At the r2SCAN+rVV10 with HSE06 band edges level, the Mg$_{Ac}$ defect in monoclinic CaAcAgTe$_3$ in P2$_1$/m (under the most favorable growth conditions for the defect) shows an energy of defect formation with the Fermi level at the gap centre of 0.98 eV.
At the r2SCAN with HSE06 band edges level, the Zn$_{S}$ defect in tetragonal Zn$_3$BeS$_4$ in I$\bar{4}$2m (under the most favorable growth conditions for the defect) shows an energy of defect formation with the Fermi level at the gap centre of 3.19 eV.
At the r2SCAN+rVV10 with HSE06 band edges level, the F$_{S}$ defect in monoclinic Sb$_2$S$_3$ (antimony(III) sulfide) in C2/m (most favourable growth environment for this defect, position 4i, (x, y, z) = (0.43, 0, 0.15)) (remark: further charges may be stable) shows an energy of defect formation with the Fermi level at the gap centre of 0.39 eV.
At the r2SCAN with HSE06 band edges level, the N$_{O}$ defect in orthorhombic AgAlO$_2$ (silver aluminum oxide) in Pna2$_1$ (4a position, fractional coordinates 0.12, 0.17, 0.44, equilibrated with the crystal's decomposition phases) shows an energy of defect formation with the Fermi level at the gap centre of 5.18 eV.
According to r2SCAN with HSE06 band edges, Ce on Zn's site in Zn2SnSiAs4 in I-4 (site 2c at 0 0.5 0.25, in the growth that favours it most) (remark: further charges may be stable) has an energy of defect formation with the Fermi level at the gap centre of 2.51 eV.
According to r2SCAN with HSE06 band edges, the Ca$_{Ba}$ defect in orthorhombic Ba$_2$CaF$_6$ in Immm (under the most favorable growth conditions for the defect) (remark: further charges may be stable) has an energy of defect formation with the Fermi level at the gap centre of 0.06 eV.
At the r2SCAN with HSE06 band edges level, the N$_{O}$ defect in rhombohedral ordered Ga$_{0.5}$Al$_{1.5}$O$_3$ in R$\bar{3}$ (Wyckoff position 18f (0.01, 0.71, 0.37), at the chemical potential limit most favorable to the defect) (remark: further charges may be stable) shows an energy of defect formation with the Fermi level at the gap centre of 2.41 eV.
At the r2SCAN with HSE06 band edges level, the Fe$_{Ti}$ defect in anatase titania in I4$_1$/amd (under the most favorable growth conditions for the defect) (remark: further charges may be stable) shows an energy of defect formation with the Fermi level at the gap centre of 1.05 eV.
At the r2SCAN with HSE06 band edges level, interstitial H in MgGeN2 in I-42d (in the growth that favours it most) shows an energy of defect formation with the Fermi level at the gap centre of 1.31 eV.
According to r2SCAN with HSE06 band edges, the P$_{S}$ defect in arsenopyrite-type FeSbS (under the most favorable growth conditions for the defect) has an energy of defect formation with the Fermi level at the gap centre of 0.20 eV.
According to r2SCAN with HSE06 band edges, the V$_{Na}$ defect in orthorhombic NaP (sodium monophosphide) in P2$_1$2$_1$2$_1$ (4a position (0.16, 0.33, 0.78), optimal growth conditions for forming this defect) has an energy of defect formation with the Fermi level at the gap centre of 0.35 eV.
At the r2SCAN with HSE06 band edges level, F on S's site in Cu3PS4 in Pmn21 (site 4b at 0.24 0.67 0.62, in the growth that favours it most) shows an energy of defect formation with the Fermi level at the gap centre of 1.40 eV.
At the r2SCAN+rVV10 with HSE06 band edges level, the Te$_{Sb}$ defect in wurtzite indium(III) antimonide (under the most favorable growth conditions for the defect) shows an energy of defect formation with the Fermi level at the gap centre of 0.11 eV.
According to r2SCAN+rVV10 with HSE06 band edges, the Al$_{Zn}$ defect in kesterite AgCuZnSnSe$_4$ (under the most favorable growth conditions for the defect) has an energy of defect formation with the Fermi level at the gap centre of 0.25 eV.
At the r2SCAN with HSE06 band edges level, the Cl$_{O}$ defect in monocalcium aluminate-II (Wyckoff 4e, fractional coordinates (0.49, 0.66, 0.56), defect formation energy minimized over allowed chemical potentials) shows an energy of defect formation with the Fermi level at the gap centre of 1.67 eV.
At the r2SCAN with HSE06 band edges level, F on O's site in orthorhombic Y2W3O12 in Pbcn (site 8d at 0.24 0.18 0.48, in the growth that favours it most) shows an energy of defect formation with the Fermi level at the gap centre of 1.15 eV.
At the r2SCAN+rVV10 with HSE06 band edges level, the Al$_{Mg}$ defect in tetragonal ordered Mg$_{0.25}$Cd$_{0.5}$Zn$_{0.25}$Se in I$\bar{4}$ (under the most favorable growth conditions for the defect) shows an energy of defect formation with the Fermi level at the gap centre of -0.54 eV.
At the r2SCAN+rVV10 with HSE06 band edges level, the Se$_{S}$ defect in monoclinic AsS$_2$ in P2$_1$ (2a position (0.4, 0.82, 0.25), optimal growth conditions for forming this defect) shows an energy of defect formation with the Fermi level at the gap centre of 0.04 eV.
According to r2SCAN+rVV10 with HSE06 band edges, the C$_{Bi}$ defect in cubic La$_3$Au$_3$Bi$_4$ in I$\bar{4}$3d (under the most favorable growth conditions for the defect) has an energy of defect formation with the Fermi level at the gap centre of 3.88 eV.
According to r2SCAN with HSE06 band edges, the V$_{S}$ defect in monoclinic NdCuS$_2$ in P2$_1$/c (Wyckoff 4e, fractional coordinates (0.41, 0.12, 0.72), defect formation energy minimized over allowed chemical potentials) has an energy of defect formation with the Fermi level at the gap centre of 2.65 eV.
According to r2SCAN with HSE06 band edges, the V$_{Sc}$ defect in rhombohedral Sc$_3$GaO$_6$ in R$\bar{3}$ (under the most favorable growth conditions for the defect) has an energy of defect formation with the Fermi level at the gap centre of 1.77 eV.
According to r2SCAN with HSE06 band edges, the Ge$_{i}$ defect in orthorhombic Ag$_2$GeO$_3$ (silver metagermanate) in P2$_1$2$_1$2$_1$ (in equilibrium with the host's decomposition products) (remark: further charges may be stable) has an energy of defect formation with the Fermi level at the gap centre of 4.67 eV.
At the r2SCAN+rVV10 with HSE06 band edges level, As on Se's site in SiSe2 in P21/c (site 4e at 0.49 0.19 0.73, in the growth that favours it most) shows an energy of defect formation with the Fermi level at the gap centre of 1.07 eV.
At the r2SCAN with HSE06 band edges level, Mg on In's site in AgBi2InS5 in Cmc21 (in the growth that favours it most) (remark: further charges may be stable) shows an energy of defect formation with the Fermi level at the gap centre of -0.13 eV.